Task: estimate the r2SCAN+rVV10, corrected for spin-orbit coupling result for half-Heusler SnPtTi (F-43m).
Answer: formation enthalpy -0.9 eV atom⁻¹

Q: What does r2SCAN with spin–orbit coupling give for conduction-band electrons in Ca3SiN3F (C2/c)?
A: The Seebeck coefficient S at T = 300 K and doping concentration 1e+18 cm⁻³ is -407 μV K⁻¹, the Seebeck coefficient S at T = 300 K and doping concentration 1e+19 cm⁻³ is -217 μV K⁻¹, the Seebeck coefficient S at T = 300 K and doping concentration 1e+20 cm⁻³ is -69 μV K⁻¹ and the Seebeck coefficient S at T = 300 K and doping concentration 1e+21 cm⁻³ is -37 μV K⁻¹.